Calculated properties

1. ordered Mg0.5Zn0.5Te (P-4m2), under biaxial strain of -4.5% in the (001) plane: MACE-MPA-0+D3(BJ) (machine-learned potential) elastic strain energy 18.18 meV per atom, half-trace of the in-plane stress tensor (compression negative) -2.200 GPa
2. CuAu-ordered Ga0.5Al0.5N, +1% biaxial strain in (001), no Poisson relaxation: PBE+D3 elastic strain energy 2.577 meV per atom, half-trace of the in-plane stress tensor (compression negative) 4.098 GPa
3. fluorite-type platinum dialuminide (Fm-3m), +2.4% biaxial strain in (110), no Poisson relaxation: SevenNet-l3i5 (machine-learned potential) elastic strain energy 15.79 meV per atom, half-trace of the in-plane stress tensor (compression negative) 5.697 GPa
4. rock-salt strontium telluride, under uniaxial strain of -3% in the [001] direction, other dimensions fixed: PET-MAD-S 1.6+D3(BJ) (machine-learned potential) elastic strain energy 10.20 meV per atom, uniaxial tensile stress (negative in compression) -3.186 GPa
5. B2 AuLu, +3% biaxial strain in (001), no Poisson relaxation: DFT-r2SCAN (remark: doubtful) elastic strain energy 26.95 meV per atom
6. AlB2-type tantalum diboride (P6/mmm), under uniaxial strain of -3.6% in the [11-20] direction, other dimensions fixed: PET-MAD-S 1.6 (machine-learned potential) elastic strain energy 20.41 meV per atom, uniaxial tensile stress (negative in compression) -20.66 GPa
7. Mg3CdHgSSe4 (Pm), -1.2% biaxial strain in the (001) plane: MACE-MPA-0 (machine-learned potential) elastic strain energy 2.118 meV per atom, half-trace of the in-plane stress tensor (compression negative) -1.031 GPa
8. KTaO3 (potassium tantalum oxide) (Pm-3m), under biaxial strain of -3.6% in the (001) plane: DFT-PBEsol elastic strain energy 60.24 meV per atom, half-trace of the in-plane stress tensor (compression negative) -22.64 GPa
9. ordered Ge0.25Si0.75 (P3m1), under biaxial strain of -0.8% in the (0001) plane: DFT-PBEsol elastic strain energy 1.822 meV per atom, half-trace of the in-plane stress tensor (compression negative) -1.763 GPa
10. Ni3Zn2Al (P4/mmm), -1.2% uniaxial strain along [110]: PET-OMAD-S (machine-learned potential) elastic strain energy 0.487 meV per atom, uniaxial tensile stress (negative in compression) -1.405 GPa
11. cristobalite-type boron phosphate (I-4), under biaxial strain of +1.5% in the (110) plane: MACE-MPA-0 (machine-learned potential) elastic strain energy 2.515 meV per atom, half-trace of the in-plane stress tensor (compression negative) 2.382 GPa
12. InN (indium(III) nitride), +3% biaxial strain in (0001), no Poisson relaxation: PBE+D4 elastic strain energy 25.30 meV per atom, half-trace of the in-plane stress tensor (compression negative) 7.915 GPa
13. AlNaSi (P4/nmm), under biaxial strain of -2% in the (001) plane: DFT-PBEsol elastic strain energy 6.122 meV per atom, half-trace of the in-plane stress tensor (compression negative) -2.412 GPa
14. Al (Fm-3m), +0.5% uniaxial strain along [110]: MEAM (force field) elastic strain energy 0.102 meV per atom, uniaxial tensile stress (negative in compression) 0.389 GPa
15. corundum-type gallia, under biaxial strain of -1% in the (0001) plane: PET-OMAD-S (machine-learned potential) elastic strain energy 2.720 meV per atom, half-trace of the in-plane stress tensor (compression negative) -4.512 GPa
16. zinc-blende GaSb (F-43m), +2.25% uniaxial strain along [111], other dimensions held: PET-MAD-S 1.6 (machine-learned potential) elastic strain energy 4.339 meV per atom, uniaxial tensile stress (negative in compression) 2.110 GPa
17. WMoSSe3 (P3m1), +3% biaxial strain in the (0001) plane, other dimensions held: GFN1-xTB (tight binding) elastic strain energy 18.87 meV per atom, half-trace of the in-plane stress tensor (compression negative) 5.085 GPa
18. MgO (magnesia), under biaxial strain of -1% in the (110) plane: PET-OMat-S (machine-learned potential) elastic strain energy 2.239 meV per atom, half-trace of the in-plane stress tensor (compression negative) -3.756 GPa
19. cubic rubidium sulphide, under uniaxial strain of +2.25% in the [001] direction, other dimensions fixed: PET-MAD-S 1.6 (machine-learned potential) elastic strain energy 1.858 meV per atom, uniaxial tensile stress (negative in compression) 0.679 GPa
20. ilmenite magnesium metatitanate, +2% biaxial strain in (0001), no Poisson relaxation: DFT-PBE elastic strain energy 10.59 meV per atom, half-trace of the in-plane stress tensor (compression negative) 8.152 GPa
21. Li (metallic lithium) (Im-3m), under biaxial strain of +1.6% in the (001) plane: MEAM (force field) elastic strain energy 1.362 meV per atom, half-trace of the in-plane stress tensor (compression negative) 0.400 GPa
22. Fe3InO6 (R3), under biaxial strain of +3% in the (0001) plane: PET-OMat-S (machine-learned potential) elastic strain energy 20.16 meV per atom, half-trace of the in-plane stress tensor (compression negative) 9.392 GPa
23. Al2Ga3InN6 (Cm), under biaxial strain of -3% in the (001) plane: PET-OMat-S (machine-learned potential) elastic strain energy 23.01 meV per atom, half-trace of the in-plane stress tensor (compression negative) -10.55 GPa
24. zinc-blende ZnS (F-43m), -0.8% uniaxial strain along [111]: PBE+D3(BJ) elastic strain energy 0.467 meV per atom, uniaxial tensile stress (negative in compression) -0.840 GPa
25. cubic aluminium phosphide, under biaxial strain of -4.5% in the (001) plane: SCAN elastic strain energy 39.55 meV per atom, half-trace of the in-plane stress tensor (compression negative) -7.221 GPa
26. alpha-quartz SiO2 (P3121), +3.6% uniaxial strain along [0001], other dimensions held: PET-MAD-S 1.6 (machine-learned potential) elastic strain energy 5.273 meV per atom, uniaxial tensile stress (negative in compression) 3.621 GPa
27. AlN (aluminum nitride), +1% biaxial strain in (0001), no Poisson relaxation: DFT-PBEsol elastic strain energy 3.232 meV per atom, half-trace of the in-plane stress tensor (compression negative) 4.953 GPa
28. zinc-blende ZnSe (F-43m), -0.8% uniaxial strain along [001]: Stillinger-Weber (force field) elastic strain energy 0.275 meV per atom, uniaxial tensile stress (negative in compression) -0.482 GPa
29. HfWCr2N4 (P3m1), under biaxial strain of -2% in the (0001) plane: SevenNet-l3i5 (machine-learned potential) elastic strain energy 7.904 meV per atom, half-trace of the in-plane stress tensor (compression negative) -6.750 GPa
30. zinc-blende InP (F-43m), -0.75% uniaxial strain along [001]: DFT-PBEsol elastic strain energy 0.257 meV per atom, uniaxial tensile stress (negative in compression) -0.418 GPa
31. AlSc2N3 (I4/mmm), +3% uniaxial strain parallel to [001]: PET-OMAD-S (machine-learned potential) elastic strain energy 8.495 meV per atom, uniaxial tensile stress (negative in compression) 8.361 GPa
32. diamond (carbon), under biaxial strain of -1% in the (001) plane: AIREBO (force field) elastic strain energy 4.358 meV per atom, half-trace of the in-plane stress tensor (compression negative) -12.64 GPa